## C7H4AgNO5 (P21/c, monoclinic)
r²SCAN+rVV10 shifted to the HSE06 gap results
photon energy hν at the 1 per micron onset of direct absorption: 3.22 eV
calculated energy difference ΔE (absorption onset minus band gap): 0.34 eV
photon energy hν at the 10 per micron onset of direct absorption: 3.27 eV
coefficient of direct absorption for 589 nm light: 0.00 per μm
maximum theoretical PV efficiency for a 0.5-micrometer-thick absorber (direct absorption only): 2.4 %